First-principles data

We ran r2SCAN+U on CsTl2NpI8 [P-1] and found that its ⟨q_Bader⟩(Cs) is 0.86 e, its ⟨q_Bader⟩(Tl) is 0.65 e, its ⟨q_Bader⟩(Np) is 1.94 e and its ⟨q_Bader⟩(I) is -0.51 e.

We ran DFT-r2SCAN on ordered Sn0.25Ge0.25Si0.5 [I-42d] and found that its ⟨q_Bader⟩(Sn) is 0.23 e, its ⟨q_Bader⟩(Ge) is -0.28 e and its ⟨q_Bader⟩(Si) is 0.02 e.